First-principles data

Calculations on NiPt (Pmmn) (+2% uniaxial strain parallel to [001]) with GGA-PBEsol yield an orbital magnetic moment μL of the most magnetic species of 0.023 μB, an E_strained − E_unstrained of 3.162 meV per atom and a uniaxial stress (tension positive) of 3.396 GPa.
Calculations on AlNiCoNb (F-43m) ((001) plane strained biaxially by -1.5%) with GGA-PBEsol yield an orbital magnetic moment μL of the most magnetic species of 0.024 μB, an E_strained − E_unstrained of 2.150 meV per atom and an average in-plane normal stress (+ tensile, − compressive) of -1.602 GPa.
With LDA, we obtain for Al2MnV (P4/mmm) ((001) plane strained biaxially by +3%) an orbital magnetic moment μL of the most magnetic species of 0.045 μB, an E_strained − E_unstrained of 12.10 meV per atom and an average in-plane normal stress (+ tensile, − compressive) of 4.812 GPa.